Computed values

## GeBi2Te4/SnS2 vdW heterojunction
r2SCAN+rVV10 with HSE06 band edges results
remark: this method failed a lab check: barrier for holes
valence band discontinuity ΔEv (positive if higher in SnS2): -1.840 eV

## CaMnFeF6 [P42nm]
r2SCAN+U results
square root of the per-axis mean-square displacement (MSD) of Ca at 0 K: 0.050 angstrom
square root of the per-axis mean-square displacement (MSD) of Mn at 0 K: 0.046 angstrom
square root of the per-axis mean-square displacement (MSD) of Fe at 0 K: 0.044 angstrom
square root of the per-axis mean-square displacement (MSD) of F at 0 K: 0.069 angstrom

## MnP-type palladium monosilicide [Pnma], neutral Pd-site vacancy, Pd-rich
r2SCAN meta-GGA results
unrelaxed formation energy E_f: 2.63 eV
change in total magnetization: 0.0 μB

## LaY5Rh6 [Immm]
r2SCAN meta-GGA results
average net Bader charge per La atom: 1.28 e
average net Bader charge per Y atom: 1.62 e
average net Bader charge per Rh atom: -1.56 e

## hexagonal Te2ZnZr6 [P-62m]
r2SCAN meta-GGA results
C11: 197 GPa
C12: 88.6 GPa
C13: 76.7 GPa
C33: 164 GPa
C44: 59.5 GPa

## orthorhombic AgCl3Na2 [Immm], +1% biaxial strain in the (001) plane
r2SCAN+rVV10 results
strain energy per atom: 0.728 meV atom⁻¹
average in-plane normal stress (+ tensile, − compressive): 0.545 GPa

## triclinic Ca16O48SiSn15 [P-1]
r2SCANh results
computed band-gap energy: 4.0 eV

## hexagonal AlCaPt [P-62m]
DFT (PBEsol) results
lattice constant a: 6.828 angstrom
cell parameter along the c axis: 4.301 angstrom
density ρ: 7.520 g/cc
mean nearest-neighbour (NN) spacing: 2.733 angstrom

## orthorhombic Ba3O4Sr [Cmmm]
r2SCAN meta-GGA results
hole mass along the a-axis: 0.72 mₑ
mh* along c: 0.74 mₑ
b-axis hole mass mh,b: 8.2 mₑ

## MgY on GaN(000-1)
r2SCAN meta-GGA results
interface energy: -1.16 J/m²

## monoclinic C4H12N4O6 [C2/c]
r2SCAN+rVV10 results
shear modulus: 6.5 GPa
modulus of elasticity: 17.4 GPa
Poisson's ratio (μ): 0.34
density ρ: 1.64 g/cc
bulk modulus: 15.6 GPa
elastic anisotropy (universal index): 2.0

## NiAl(110) in contact with LiF(001)
r2SCAN+rVV10 results
vertical distance across the interface: 2.30 angstrom

## cubic Bi12O20Sn [I23]
r2SCAN meta-GGA results
static εr: 39

## monoclinic hafnium(IV) oxide [P21/c], S–O defect pair (S_O–O_i)
r2SCAN meta-GGA results
complex binding energy ((S_O-O_i)^{2-} formed from S_O^{0} + O_i^{2-}, isolated defects minus complex): 0.50 eV

## hexagonal Ga3Zr5 [P63/mcm]
r2SCAN meta-GGA results
E_f: -0.6 eV per atom

## CsKHgO2 [I4mm]
r2SCAN meta-GGA results
principal component of the electric field gradient at the cesium site: 11.5 ×10²¹ V/m²
quadrupole asymmetry parameter for cesium: 0.00
absolute value of the nuclear quadrupole coupling constant of cesium: 0.951 MHz
highest-frequency Cs NQR line: 0.204 MHz
principal component of the electric field gradient at the potassium site: 1.46 ×10²¹ V/m²
quadrupole asymmetry parameter for potassium: 0.00